Computed values

YSiTe3 [P-31m], at 300 K by r2SCAN+rVV10 => median heat-carrier MFP 55 nm, median speed of heat-carrying phonons 1.7 km s⁻¹, median lifetime of heat-carrying phonons 25 ps